DFT-PBEsol run on tetragonal ZnAl₂O₄ (space group P4̄2m) finished: unit cell volume (Z = 1) = 81.91 Å³
DFT (r2SCAN) run on cubic K₂Ge₂O₃ (space group I2₁3) finished: unit cell volume = 514.4 Å³, number of atoms in the cell = 28
rSCAN run on tetragonal RbTaAs₂ (space group I4̄2d) finished: unit-cell volume (16 atoms) = 573.1 Å³, volume per atom = 35.82 Å³
DFT-PBEsol run on monoclinic SrP (space group C2/m) finished: unit cell volume (Z = 8) = 480.8 Å³
SevenNet-0 (machine-learned potential) run on monoclinic Cu₃Ag₂In (space group C2) (remark: doubtful: it relaxed to a cell whose proportions differ from the given one's by over 8%) finished: volume of the conventional unit cell (Z = 2) = 187.8 Å³
DFT (r2SCAN) run on tetragonal CrThN₂ (space group P4/nmm) finished: unit cell volume (Z = 2) = 106.7 Å³
HSE12 run on SrAg4 (space group I4/mmm) finished: cell volume V (10 atoms) = 230.9 Å³, volume per atom = 23.09 Å³
DFT (r2SCAN) run on rhombohedral Lu₆WO₁₂ (space group R3̄) finished: unit-cell volume (hexagonal axes, Z = 3) = 727.9 Å³
DFT (r2SCAN) run on YPdZn (space group P-62m) finished: unit-cell volume = 175.5 Å³, number of atoms in the cell = 9, volume per atom = 19.50 Å³
PET-MAD-S 1.6 (machine-learned potential) run on FrCs3Cl4 (space group Cmmm) finished: unit cell volume (16 atoms) = 694.2 Å³, volume per atom = 43.39 Å³
MACE-MPA-0 (machine-learned potential) run on Ti3W2Si3 (space group P63/mcm) finished: unit-cell volume = 244.5 Å³, number of formula units Z = 2
r2SCAN+rVV10 run on trigonal SrCa₂As₂ (space group P3̄m1) finished: unit cell volume = 151.0 Å³, number of formula units Z = 1
SCAN+rVV10 run on ZrNiSn (space group Cmcm) finished: unit cell volume = 222.0 Å³, number of atoms in the cell = 12
r2SCAN+rVV10 run on tetragonal Fr₃Ca₂I₂Br₅ (space group I4/mmm) finished: unit cell volume = 985.0 Å³, number of formula units Z = 2
DFT (r2SCAN) run on hexagonal Mg₃Al (space group P6₃/mmc) finished: unit cell volume = 163.8 Å³, number of formula units Z = 2
DFT (r2SCAN) run on tetragonal BaYMgO₂(BO₃) (space group P4bm) finished: volume of the unit cell = 218.7 Å³, number of formula units Z = 2, volume per atom = 12.15 Å³